Computed values

* cubic InTa3 (space group Pm-3n): SCAN+rVV10 cell volume V 145.1 Å³, number of atoms in the cell 8, volume per atom 18.14 Å³
* monoclinic GeCl4 (germanium tetrachloride) (space group P21/c): r2SCAN+rVV10 cell volume V 562.6 Å³, number of atoms in the cell 20
* A15 SnMo3: DFT (PBEsol) cell volume V (8 atoms) 129.8 Å³
* orthorhombic PdCaO3 (space group Pnma): r2SCAN meta-GGA cell volume V (Z = 4) 228.6 Å³
* tetragonal PdTi2Si2 (space group P4/mbm): DFT (PBEsol) cell volume V (Z = 2) 144.8 Å³, volume per atom 14.48 Å³
* tetragonal NiMgSc2 (space group P4/mmm): r2SCAN meta-GGA cell volume V 78.76 Å³, number of formula units Z 1
* MgCuSTe (space group P4/mmm): r2SCAN meta-GGA cell volume V (Z = 1) 79.59 Å³
* tetragonal SnMg4O5 (space group P4mm): r2SCAN+rVV10 cell volume V 867.2 Å³, number of atoms in the cell 80
* monoclinic Pt2Sn2S7Se (space group Cm): PBE+D3(BJ) cell volume V 505.0 Å³, number of formula units Z 2
* monoclinic HgBiO2I (space group P21/m): r2SCAN+D4 cell volume V (10 atoms) 235.4 Å³
* trigonal Ba4B2O6BrCl (space group P3m1): r2SCAN meta-GGA cell volume V (14 atoms) 287.4 Å³
* trigonal Pd6S (space group P-31c): r2SCAN+rVV10 cell volume V (Z = 2) 211.3 Å³